DFT results

With r2SCAN+rVV10, we obtain for La5 Pt1 Se4 (I4/mmm, no. 139) a 5d orbital population per La atom (occupied states) of 2.1, an occupied La 5d band center relative to the Fermi level of -3.08 eV, a 4f orbital population per La atom (occupied states) of 0.2, an occupied La 4f band center relative to the Fermi level of -2.52 eV, a 5d orbital population per Pt atom (occupied states) of 8.9 and an occupied Pt 5d band center relative to the Fermi level of -3.49 eV.
With DFT-r2SCAN, we obtain for Cd1 Cu2 S2 Se2 Si1 (C2, no. 5) a 3d orbital population per Cu atom (occupied states) of 9.8, a copper 3d band centre (filled states only, valence band top at zero) of -1.69 eV, a 4d orbital population per Cd atom (occupied states) of 10, a cadmium 4d band centre (filled states only, valence band top at zero) of -9.00 eV, a 3p orbital population per Si atom (occupied states) of 2.2 and a 4p orbital population per Se atom (occupied states) of 4.8.
Calculations on Ba3 Ga4 In2 (P3m1, no. 156) with DFT-r2SCAN yield a 5p orbital population per Ba atom (occupied states) of 6.0, an occupied Ba 5p band center relative to the Fermi level of -13.84 eV, a 5s orbital population per In atom (occupied states) of 1.1, an occupied In 5s band center relative to the Fermi level of -5.73 eV, a 5p orbital population per In atom (occupied states) of 2.5 and an occupied In 5p band center relative to the Fermi level of -2.04 eV.
Calculations on chromium thiophosphate (C2/m, no. 12) with r2SCAN+rVV10 yield a 3d orbital population per Cr atom (occupied states) of 4.8, a chromium 3d band centre (filled states only, valence band top at zero) of -2.45 eV, a 3p orbital population per P atom (occupied states) of 2.8, a 3p orbital population per S atom (occupied states) of 4.4 and a sulfur 3p band centre (filled states only, valence band top at zero) of -3.31 eV.
Calculations on SrLaSe2F (P4/nmm) with r2SCAN+rVV10 yield a 2p orbital population per F atom (occupied states) of 5.8 and a fluorine 2p band centre (filled states only, valence band top at zero) of -4.14 eV.
Calculations on Ag5 Cu1 F6 (P-1, no. 2) with DFT-r2SCAN yield a 4d orbital population per Ag atom (occupied states) of 9.9, an occupied Ag 4d band center relative to the Fermi level of -2.97 eV, a 3d orbital population per Cu atom (occupied states) of 9.2, an occupied Cu 3d band center relative to the Fermi level of -2.95 eV, a 2p orbital population per F atom (occupied states) of 5.7 and an occupied F 2p band center relative to the Fermi level of -5.25 eV.
Calculations on cesium tetrathiotungstate (P21/m, no. 11) with r2SCAN+rVV10 yield a 5p orbital population per Cs atom (occupied states) of 6.0, a cesium 5p band centre (filled states only, valence band top at zero) of -7.19 eV, a 5d orbital population per W atom (occupied states) of 4.6, a 3p orbital population per S atom (occupied states) of 4.7 and a sulfur 3p band centre (filled states only, valence band top at zero) of -1.61 eV.
Calculations on Br1 P1 Ra2 (R-3m, no. 166) with r2SCAN+rVV10 yield a 3p orbital population per P atom (occupied states) of 5.0, a phosphorus 3p band centre (filled states only, valence band top at zero) of -0.35 eV, a 4p orbital population per Br atom (occupied states) of 5.8 and a bromine 4p band centre (filled states only, valence band top at zero) of -4.11 eV.
With r2SCAN+rVV10, we obtain for H6 K1 N2 S1 (C2/c, no. 15) a 3p orbital population per S atom (occupied states) of 4.7 and an occupied S 3p band center relative to the Fermi level of -2.32 eV.
Calculations on H6 Mg1 Na2 Pd1 (P4/mmm, no. 123) with DFT-r2SCAN yield a 4d orbital population per Pd atom (occupied states) of 9.2, an occupied Pd 4d band center relative to the Fermi level of -4.33 eV, a 1s orbital population per H atom (occupied states) of 1.5 and an occupied H 1s band center relative to the Fermi level of -5.26 eV.
Calculations on Hf2 Mg1 Zr2 (C2/c, no. 15) with DFT-r2SCAN yield a 5d orbital population per Hf atom (occupied states) of 3.2, an occupied Hf 5d band center relative to the Fermi level of -1.36 eV, a 4d orbital population per Zr atom (occupied states) of 3.2 and an occupied Zr 4d band center relative to the Fermi level of -1.40 eV.
Calculations on Ge1 Ni6 Sb1 (Pmm2, no. 25) with DFT-r2SCAN yield a 5s orbital population per Sb atom (occupied states) of 1.5, an occupied Sb 5s band center relative to the Fermi level of -11.37 eV, a 5p orbital population per Sb atom (occupied states) of 3.6 and an occupied Sb 5p band center relative to the Fermi level of -5.49 eV.
Calculations on Al12 Fe4 Mg5 Si6 Y5 (P4/mmm, no. 123) with DFT-r2SCAN yield a 4d orbital population per Y atom (occupied states) of 2.5, an occupied Y 4d band center relative to the Fermi level of -2.47 eV, a 3d orbital population per Fe atom (occupied states) of 7.2, an occupied Fe 3d band center relative to the Fermi level of -2.02 eV, a 3p orbital population per Al atom (occupied states) of 2.4 and an occupied Al 3p band center relative to the Fermi level of -3.38 eV.
With DFT-r2SCAN, we obtain for In3 Ir2 Y2 (C2/m, no. 12) a 4d orbital population per Y atom (occupied states) of 2.0, an occupied Y 4d band center relative to the Fermi level of -2.52 eV, a 5d orbital population per Ir atom (occupied states) of 8.1, an occupied Ir 5d band center relative to the Fermi level of -2.52 eV, a 5s orbital population per In atom (occupied states) of 1.1 and an occupied In 5s band center relative to the Fermi level of -6.27 eV.
Calculations on Ag2 Br6 Ce1 Tl1 (R3, no. 146) with r2SCAN+U yield a 4f orbital population per Ce atom (occupied states) of 1.2, a cerium 4f band centre (filled states only, valence band top at zero) of -0.16 eV, a 4p orbital population per Br atom (occupied states) of 5.4 and a bromine 4p band centre (filled states only, valence band top at zero) of -2.38 eV.
With r2SCAN+rVV10, we obtain for KBiPo2 (R-3m) a 6p orbital population per Po atom (occupied states) of 4.6 and a polonium 6p band centre (filled states only, valence band top at zero) of -1.30 eV.
With DFT-r2SCAN, we obtain for Ba1 O8 S2 Te1 (C2/m, no. 12) a 3p orbital population per S atom (occupied states) of 1.2, a sulfur 3p band centre (filled states only, valence band top at zero) of -7.95 eV, a 2p orbital population per O atom (occupied states) of 4.8 and an oxygen 2p band centre (filled states only, valence band top at zero) of -4.76 eV.
Calculations on NdB3O6 (C2/c) with DFT-r2SCAN yield a 5d orbital population per Nd atom (occupied states) of 1.1, a neodymium 5d band centre (filled states only, valence band top at zero) of -3.08 eV, a 2p orbital population per B atom (occupied states) of 1.1, a boron 2p band centre (filled states only, valence band top at zero) of -5.39 eV, a 2p orbital population per O atom (occupied states) of 4.9 and an oxygen 2p band centre (filled states only, valence band top at zero) of -3.14 eV.
Calculations on Hf2ON2 (P1) with DFT-r2SCAN yield a 5d orbital population per Hf atom (occupied states) of 1.9, a hafnium 5d band centre (filled states only, valence band top at zero) of -3.44 eV, a 2p orbital population per O atom (occupied states) of 5.0, an oxygen 2p band centre (filled states only, valence band top at zero) of -4.28 eV, a 2p orbital population per N atom (occupied states) of 4.2 and a nitrogen 2p band centre (filled states only, valence band top at zero) of -2.27 eV.
Calculations on Mn1 Nb1 Ru1 Ta1 (P4mm, no. 99) with DFT-r2SCAN yield a 4d orbital population per Ru atom (occupied states) of 7.3 and an occupied Ru 4d band center relative to the Fermi level of -3.59 eV.
Calculations on Br4 Ge1 Li1 Na1 (Imma, no. 74) with r2SCAN+rVV10 yield a 4s orbital population per Ge atom (occupied states) of 2.0, a germanium 4s band centre (filled states only, valence band top at zero) of -6.08 eV, a 4p orbital population per Ge atom (occupied states) of 1.6, a 4p orbital population per Br atom (occupied states) of 5.5 and a bromine 4p band centre (filled states only, valence band top at zero) of -2.07 eV.
Calculations on Ir1 Mg1 Na2 O4 (P2/m, no. 10) with DFT-r2SCAN yield a 5d orbital population per Ir atom (occupied states) of 6.8, an occupied Ir 5d band center relative to the Fermi level of -3.41 eV, a 2p orbital population per O atom (occupied states) of 5.2 and an occupied O 2p band center relative to the Fermi level of -4.00 eV.
With r2SCAN+U, we obtain for tavorite-type LiCr(PO4)F a 2p orbital population per F atom (occupied states) of 5.6 and a fluorine 2p band centre (filled states only, valence band top at zero) of -5.41 eV.
Calculations on Ce4 Pa1 S10 (I4/m, no. 87) with DFT-r2SCAN yield a 5d orbital population per Ce atom (occupied states) of 2.0, a 4f orbital population per Ce atom (occupied states) of 1.1, an occupied Ce 4f band center relative to the Fermi level of -1.32 eV, a 6d orbital population per Pa atom (occupied states) of 2.6, a 5f orbital population per Pa atom (occupied states) of 1.7 and an occupied Pa 5f band center relative to the Fermi level of -2.10 eV.
With DFT-r2SCAN, we obtain for ScPtAl4Ge2 (R-3m) a 4s orbital population per Ge atom (occupied states) of 1.3, an occupied Ge 4s band center relative to the Fermi level of -9.09 eV, a 4p orbital population per Ge atom (occupied states) of 3.3 and an occupied Ge 4p band center relative to the Fermi level of -3.13 eV.
Calculations on Ag4Ni3Sb2O10 (C2/m) with r2SCAN+U yield a 4d orbital population per Ag atom (occupied states) of 9.7, a silver 4d band centre (filled states only, valence band top at zero) of -2.98 eV, a 3d orbital population per Ni atom (occupied states) of 8.2, a nickel 3d band centre (filled states only, valence band top at zero) of -3.03 eV, a 5s orbital population per Sb atom (occupied states) of 0.7 and an antimony 5s band centre (filled states only, valence band top at zero) of -9.02 eV.
With r2SCAN+rVV10, we obtain for MgTe2F10 (Ibam) a 5s orbital population per Te atom (occupied states) of 1.6, a tellurium 5s band centre (filled states only, valence band top at zero) of -7.15 eV, a 5p orbital population per Te atom (occupied states) of 1.5, a tellurium 5p band centre (filled states only, valence band top at zero) of -4.34 eV, a 2p orbital population per F atom (occupied states) of 5.6 and a fluorine 2p band centre (filled states only, valence band top at zero) of -2.80 eV.
Calculations on Pd7ZnBi2As2 (C2/m) with DFT-r2SCAN yield a 4d orbital population per Pd atom (occupied states) of 9.3, an occupied Pd 4d band center relative to the Fermi level of -3.06 eV, a 3d orbital population per Zn atom (occupied states) of 10, an occupied Zn 3d band center relative to the Fermi level of -6.90 eV, a 6s orbital population per Bi atom (occupied states) of 1.8 and an occupied Bi 6s band center relative to the Fermi level of -10.86 eV.
Calculations on EuSnTeO6 (P312) with DFT-r2SCAN yield a 5p orbital population per Sn atom (occupied states) of 0.9, an occupied Sn 5p band center relative to the Fermi level of -7.21 eV, a 5s orbital population per Te atom (occupied states) of 0.8, an occupied Te 5s band center relative to the Fermi level of -12.76 eV, a 5p orbital population per Te atom (occupied states) of 1.3 and an occupied Te 5p band center relative to the Fermi level of -8.57 eV.
With r2SCAN+rVV10, we obtain for C2H12Cl4N4O2OsS2 (P-4, no. 81) a 2p orbital population per N atom (occupied states) of 4.0, a nitrogen 2p band centre (filled states only, valence band top at zero) of -6.28 eV, a 1s orbital population per H atom (occupied states) of 0.4, a hydrogen 1s band centre (filled states only, valence band top at zero) of -8.12 eV, a 3p orbital population per S atom (occupied states) of 4.1 and a sulfur 3p band centre (filled states only, valence band top at zero) of -2.95 eV.
With DFT-r2SCAN, we obtain for Ag2 S6 Sc2 U1 (C2/m, no. 12) a 4d orbital population per Ag atom (occupied states) of 9.8, a silver 4d band centre (filled states only, valence band top at zero) of -3.99 eV, a 3d orbital population per Sc atom (occupied states) of 1.6, a 6d orbital population per U atom (occupied states) of 2.4, a 5f orbital population per U atom (occupied states) of 2.9 and a uranium 5f band centre (filled states only, valence band top at zero) of -0.69 eV.
Calculations on Hf4Fe4Si7 (I4/mmm) with DFT-r2SCAN yield a 5d orbital population per Hf atom (occupied states) of 3.3, an occupied Hf 5d band center relative to the Fermi level of -2.88 eV, a 3d orbital population per Fe atom (occupied states) of 7.0, an occupied Fe 3d band center relative to the Fermi level of -2.52 eV, a 3p orbital population per Si atom (occupied states) of 2.9 and an occupied Si 3p band center relative to the Fermi level of -4.17 eV.